monoclinic RuO2 in C2/m, No. 12, (1 1 0) surface plane, 9.0 Å thick layer / MACE-MPA-0 (machine-learned potential) / surface energy γ 1.4 J m⁻²
rhombohedral Ba2AgP in R3m, No. 160 / r2SCAN+rVV10 / mean Bader basin volume V_Bader of Ba 31.2 Å3 / mean Bader basin volume V_Bader of Ag 46.4 Å3 / mean Bader basin volume V_Bader of P 41.4 Å3
monoclinic HfVS4 in C2/m, No. 12 / r2SCAN+rVV10 / Fermi-level density of states g(EF) in the presence of SOC 0.26 per eV per atom / atomization energy per atom with SOC 5.26 eV atom⁻¹
84.4SiO2–8.7Al2O3–6.9Na2O glass (mol%) / r²SCAN (remark: a learned potential made the glass) / zero-frequency dielectric constant 4.66
tetragonal Pb2SnS3 in I4/mmm, No. 139 / HSE / calculated min. direct gap 0.336 eV
tetragonal NaCdInF6 in P4_2nm, No. 102 / HSE / calculated lowest direct bandgap 6.41 eV / calculated energy gap including spin-orbit interaction 6.10 eV
orthorhombic ZrCr2CP in Cmcm, No. 63 / r²SCAN / interband contribution to ε2 at 0.5 eV 71 / interband contribution to ε2 at 0.75 eV 57 / interband contribution to ε2 at 1 eV 50 / interband contribution to ε2 at 1.25 eV 38 / interband contribution to ε2 at 1.5 eV 29 / interband contribution to ε2 at 2 eV 21
K2NaLiTeSe in I212121 / HSE / formation energy per atom -1.2 eV atom⁻¹